Formula	Space group	Case	Method	Result
β-BeO	-	free holes	r2SCAN + SOC	thermoelectric power (TEP) at 900 K with doping of 1e+18 per cubic centimetre 798 μV K⁻¹; thermoelectric power (TEP) at 900 K with doping of 1e+19 per cubic centimetre 600 μV K⁻¹; thermoelectric power (TEP) at 900 K with doping of 1e+20 per cubic centimetre 403 μV K⁻¹; thermoelectric power (TEP) at 900 K with doping of 1e+21 per cubic centimetre 213 μV K⁻¹
Co3InSnS2	R-3m	electrons	HSE06 + SOC	thermoelectric power (TEP) at 900 K with doping of 1e+18 per cubic centimetre 231 μV K⁻¹; thermoelectric power (TEP) at 900 K with doping of 1e+20 per cubic centimetre -419 μV K⁻¹; thermoelectric power (TEP) at 900 K with doping of 1e+21 per cubic centimetre -253 μV K⁻¹